DFT results

Task: estimate the PBEsol result for Pt2CuZn [P4/mmm].
Answer: bulk modulus 214 GPa

Task: estimate the r2SCAN+rVV10 result for Sr2ZnZrSe5 [Cmc21].
Answer: bulk modulus 48 GPa

Q: What does r2SCAN give for Ba2Ca2Mg [I4/mmm]?
A: The bulk modulus is 15 GPa.

Task: estimate the PBEsol result for Ba3Cu2P4 [C2/m].
Answer: bulk modulus 68 GPa